According to r2SCAN meta-GGA, Ba2Au3Sn4Ge [P-4m2] has a conventional cell volume (Z = 1) of 265.1 Å³ and a volume per atom of 26.51 Å³.
At the PET-OMAD-S (machine-learned potential) level, Ag3Cd [Pm-3m, no. 221] shows a conventional cell volume (Z = 1) of 69.24 Å³.
At the r2SCAN meta-GGA level, BiPdAc [F-43m, no. 216] shows a conventional cell volume (12 atoms) of 360.2 Å³.
According to r2SCAN meta-GGA, RuPdCsF6 [Imma, no. 74] has a conventional cell volume (36 atoms) of 615.2 Å³.
At the DFT (PBE) level, SnRh2Y2 [P4/mbm, no. 127] shows a conventional cell volume of 213.2 Å³ and a number of formula units Z of 2.
According to r2SCAN meta-GGA, SnAl2MgP4 [I-4, no. 82] has a conventional cell volume (16 atoms) of 361.0 Å³.
At the DFT (PBEsol) level, WTaB [Cmcm, no. 63] shows a conventional cell volume of 151.9 Å³ and a number of atoms in the cell of 12.
At the DFT-LDA level, CrTi2H2 [I4/mmm, no. 139] shows a conventional cell volume of 93.58 Å³ and a number of atoms in the cell of 10.
At the DFT (PBEsol) level, Bi2Cd2Mg [C2/c, no. 15] shows a conventional cell volume of 546.6 Å³ and a number of formula units Z of 4.
At the DFT (PBEsol) level, ordered BaSe0.5Te0.5 [R-3m, no. 166] shows a conventional cell volume (hexagonal axes) of 461.9 Å³, a number of atoms in the cell of 12 and a volume per atom of 38.49 Å³.
According to r2SCAN+rVV10, RaAl2Po2Te2 [Cccm] has a conventional cell volume of 1065 Å³, a number of atoms in the cell of 28 and a volume per atom of 38.02 Å³.
According to optB88-vdW, tetragonal Zn3P2 has a conventional cell volume (40 atoms) of 757.2 Å³.
According to r2SCAN+rVV10, LaSbAs [Cmce] has a conventional cell volume (Z = 8) of 660.2 Å³.
According to PBE+D3, ZrS3 [P21/m, no. 11] has a conventional cell volume (Z = 2) of 162.1 Å³ and a volume per atom of 20.26 Å³.
At the r2SCAN meta-GGA level, cubic AlLaO3 shows a conventional cell volume (5 atoms) of 54.17 Å³ and a volume per atom of 10.83 Å³.
According to rigid-ion Morse (force field), Sn2SrCaO6 [I-42m, no. 121] has a conventional cell volume of 258.9 Å³, a number of formula units Z of 2 and a volume per atom of 12.94 Å³.
At the vdW-DF2 level, wolframite-type WMgO4 shows a conventional cell volume (Z = 2) of 139.8 Å³.
At the MACE-MPA-0 (machine-learned potential) level, Al3Rh2 [I4/mmm, no. 139] shows a conventional cell volume (Z = 2) of 137.7 Å³.
At the HSEsol level, ordered GaSb0.5P0.5 [P-4m2, no. 115] shows a conventional cell volume (4 atoms) of 94.96 Å³.
According to HSE06+D3, C2H7NS [Cc, no. 9] has a conventional cell volume of 413.0 Å³ and a number of atoms in the cell of 44.
At the r2SCAN meta-GGA level, ZrNbAl2 [P4/mmm] shows a conventional cell volume (4 atoms) of 71.64 Å³.
According to HSE06 hybrid DFT, AlGaP2 [P-4m2, no. 115] has a conventional cell volume of 81.84 Å³ and a number of formula units Z of 1.
According to SevenNet-l3i5 (machine-learned potential), ZnCdSi2P4 [I-4, no. 82] has a conventional cell volume of 328.4 Å³, a number of formula units Z of 2 and a volume per atom of 20.53 Å³.
At the rVV10 level, Ge3TeSe8 [R-3m, no. 166] shows a conventional cell volume (hexagonal axes) of 899.5 Å³ and a number of formula units Z of 3.
According to SevenNet-0 (machine-learned potential), K2NiF4-type K2CoF4 [I4/mmm] has a conventional cell volume of 223.6 Å³ and a number of formula units Z of 2.
According to r2SCAN+rVV10, NaRbSb2S4 [P2/c, no. 13] has a conventional cell volume of 438.6 Å³ and a number of formula units Z of 2.
At the vdW-DF3-opt2 level, RuY2Si [Amm2, no. 38] shows a conventional cell volume (8 atoms) of 171.6 Å³ and a volume per atom of 21.45 Å³.
At the r2SCAN meta-GGA level, PdIr3Y4 [P4/mmm, no. 123] shows a conventional cell volume of 162.1 Å³ and a number of atoms in the cell of 8.
According to DFT (PBEsol), Ga3Nb4 [P6/mmm, no. 191] has a conventional cell volume of 112.5 Å³, a number of formula units Z of 1 and a volume per atom of 16.07 Å³.
At the DFT (PBEsol) level, CdB2GeO6 [R-3, no. 148] shows a conventional cell volume (hexagonal axes, 30 atoms) of 291.9 Å³ and a volume per atom of 9.730 Å³.
At the r2SCAN meta-GGA level, GeSi5 [P2/m, no. 10] shows a conventional cell volume of 246.0 Å³ and a number of atoms in the cell of 12.
According to r2SCAN meta-GGA, L12 Al3Nb has a conventional cell volume (4 atoms) of 62.72 Å³ and a volume per atom of 15.68 Å³.